{"compound": "Rh2CuAl4", "space_group": "P4/mmm, No. 123", "method": "r²SCAN", "energy above hull [meV/atom]": 107, "cohesive energy [eV/atom]": 4.86, "states at Fermi level [per eV per atom]": 0.40, "unenhanced Sommerfeld coefficient [mJ/(mol K²)]": 6.58, "density [g/cm³]": 6.14}
{"compound": "LaRhPd2Ga4", "space_group": "R-3m", "method": "r²SCAN", "energy above hull [meV/atom]": 71, "cohesive energy [eV/atom]": 4.34, "states at Fermi level [per eV per atom]": 0.33, "unenhanced Sommerfeld coefficient [mJ/(mol K²)]": 6.32, "density [g/cm³]": 8.53}
{"compound": "In2SnO4", "space_group": "P21/c, No. 14", "method": "PET-MAD, harmonic, on a structure that the potential relaxed and DFT didn't", "ratio of the lowest phonon gap's upper edge to its lower (1 if there is no gap) by a learned potential": 1, "zero-point energy by a learned potential [meV per atom]": 56.8, "vibrational entropy at 298 K by a learned potential [J/(mol K)]": 164.5}
{"compound": "L10 CoPt", "space_group": "P4/mmm", "system": "+1.2% uniaxial strain along [110]", "method": "PBEsol+DMFT", "electronic heat capacity coefficient γ [mJ/(mol K²)]": 44.96}
{"compound": "Mn5Rh6Ge", "space_group": "Immm, No. 71", "method": "r²SCAN", "energy above hull [meV/atom]": 0.0, "cohesive energy [eV/atom]": 4.90, "states at Fermi level [per eV per atom]": 0.43, "unenhanced Sommerfeld coefficient [mJ/(mol K²)]": 12.2, "density [g/cm³]": 9.58}
{"compound": "Mg2PdIn2", "space_group": "I41/amd, No. 141", "method": "r²SCAN", "energy above hull [meV/atom]": 59, "cohesive energy [eV/atom]": 2.80, "states at Fermi level [per eV per atom]": 0.38, "unenhanced Sommerfeld coefficient [mJ/(mol K²)]": 4.50, "density [g/cm³]": 5.88}
{"compound": "Sc4ZrNi", "space_group": "P4/mmm, No. 123", "method": "r²SCAN", "energy above hull [meV/atom]": 70, "cohesive energy [eV/atom]": 4.52, "states at Fermi level [per eV per atom]": 1.15, "unenhanced Sommerfeld coefficient [mJ/(mol K²)]": 16.26, "density [g/cm³]": 4.20}
{"compound": "LiAgGa2Te4", "space_group": "I-4, No. 82", "method": "r2SCAN+rVV10", "isochoric heat capacity (50 K) [J/(mol K)]": 85.6, "isochoric heat capacity (100 K) [J/(mol K)]": 140.0, "isochoric heat capacity (200 K) [J/(mol K)]": 178.4, "isochoric heat capacity (298 K) [J/(mol K)]": 188.8, "isochoric heat capacity (600 K) [J/(mol K)]": 196.8, "isochoric heat capacity (1000 K) [J/(mol K)]": 198.4}
{"compound": "Zr6Rh5Pt", "space_group": "Immm, No. 71", "method": "r²SCAN", "energy above hull [meV/atom]": 101, "cohesive energy [eV/atom]": 6.41, "states at Fermi level [per eV per atom]": 0.80, "unenhanced Sommerfeld coefficient [mJ/(mol K²)]": 22.6, "density [g/cm³]": 9.70, "formation energy with spin-orbit coupling [eV/atom]": -0.823}
{"compound": "NiRhAl2", "space_group": "Imm2, No. 44", "method": "PBEsol+DMFT", "electronic heat capacity coefficient γ [mJ/(mol K²)]": 5.888}
{"compound": "amorphous B0.56Al0.18Mg0.18Si0.08O1.45", "method": "r2SCAN+rVV10", "remark": "a learned potential made the glass", "vibrational entropy at 300 K [k_B per atom]": 1.59, "zero-point energy [meV/atom]": 112}
{"compound": "TiAs", "space_group": "P-6m2, No. 187", "method": "PBEsol+DMFT", "electronic heat capacity coefficient γ [mJ/(mol K²)]": 11.970}
{"compound": "CuMg2IrO6", "space_group": "P21/c, No. 14", "method": "r²SCAN", "energy above hull [meV/atom]": 47, "cohesive energy [eV/atom]": 4.76, "states at Fermi level [per eV per atom]": 0.05, "unenhanced Sommerfeld coefficient [mJ/(mol K²)]": 1.3, "density [g/cm³]": 6.44, "formation energy with spin-orbit coupling [eV/atom]": -1.616}
{"compound": "Y2Co2Sn", "space_group": "P2/m, No. 10", "method": "PBEsol+DMFT", "electronic heat capacity coefficient γ [mJ/(mol K²)]": 25.620}
{"compound": "Ni3Sn", "method": "r²SCAN", "volume change on forming from the elements [%]": -15.2, "heat of formation [kJ/mol]": -61.2, "energy above competing phases [kJ/mol]": 2.92}
{"compound": "In2(N2H6)F8·2H2O", "space_group": "P-1", "method": "r2SCAN+rVV10", "isochoric heat capacity (50 K) [J/(mol K)]": 65, "isochoric heat capacity (100 K) [J/(mol K)]": 151, "isochoric heat capacity (200 K) [J/(mol K)]": 264, "isochoric heat capacity (298 K) [J/(mol K)]": 324, "isochoric heat capacity (600 K) [J/(mol K)]": 422, "isochoric heat capacity (1000 K) [J/(mol K)]": 492}
{"compound": "ordered ZrGa0.5Al1.5", "space_group": "R-3m, No. 166", "method": "r²SCAN", "energy above hull [meV/atom]": 12, "cohesive energy [eV/atom]": 4.78, "states at Fermi level [per eV per atom]": 0.20, "unenhanced Sommerfeld coefficient [mJ/(mol K²)]": 1.44, "density [g/cm³]": 5.31}
{"compound": "AcRuIrSi2", "space_group": "I-4m2, No. 119", "method": "r²SCAN", "energy above hull [meV/atom]": 0.0, "cohesive energy [eV/atom]": 6.25, "states at Fermi level [per eV per atom]": 0.43, "unenhanced Sommerfeld coefficient [mJ/(mol K²)]": 5.05, "density [g/cm³]": 10.12, "formation energy with spin-orbit coupling [eV/atom]": -0.987}
{"compound": "ScNiRh4In2", "space_group": "P4/mmm", "method": "r²SCAN", "energy above hull [meV/atom]": 37, "cohesive energy [eV/atom]": 4.97, "states at Fermi level [per eV per atom]": 0.27, "unenhanced Sommerfeld coefficient [mJ/(mol K²)]": 5.04, "density [g/cm³]": 10.04}
{"compound": "HfTiRh6", "space_group": "P4/mmm", "method": "r²SCAN", "energy above hull [meV/atom]": 7, "cohesive energy [eV/atom]": 6.18, "states at Fermi level [per eV per atom]": 0.85, "unenhanced Sommerfeld coefficient [mJ/(mol K²)]": 15.92, "density [g/cm³]": 12.09, "formation energy with spin-orbit coupling [eV/atom]": -0.717}
{"compound": "KNiF2Cl2", "space_group": "P4/mmm", "system": "on the lattice of KTiF2Cl2", "method": "PBEsol+DMFT", "electronic heat capacity coefficient γ [mJ/(mol K²)]": 29.778}
{"compound": "Ti3N2", "space_group": "R-3c", "method": "r²SCAN", "energy above hull [meV/atom]": 55, "cohesive energy [eV/atom]": 6.35, "states at Fermi level [per eV per atom]": 0.39, "unenhanced Sommerfeld coefficient [mJ/(mol K²)]": 4.65, "density [g/cm³]": 5.12}
{"compound": "Ti3W2Si2C7", "space_group": "R3m, No. 160", "method": "PBEsol+DMFT", "electronic heat capacity coefficient γ [mJ/(mol K²)]": 5.70}
{"compound": "Cu8Ga3", "space_group": "C2/m, No. 12", "method": "r²SCAN", "energy above hull [meV/atom]": 14, "cohesive energy [eV/atom]": 3.70, "states at Fermi level [per eV per atom]": 0.27, "unenhanced Sommerfeld coefficient [mJ/(mol K²)]": 6.9, "density [g/cm³]": 8.86}